## N₂SnZn [P3m1, #156]
LDA results
unit cell volume: 53.08 Å³
number of atoms in the cell: 4

## Co3Zn2Ge2 [R-3m]
r2SCAN results
unit cell volume (hexagonal axes): 265.2 Å³
number of formula units Z: 3
volume per atom: 12.63 Å³

## Al₅LaNi₂ [Immm, #71]
r2SCAN results
unit cell volume (16 atoms): 271.8 Å³

## AsO₄Sm [I4₁/amd, #141]
r2SCAN results
unit cell volume (Z = 4): 332.6 Å³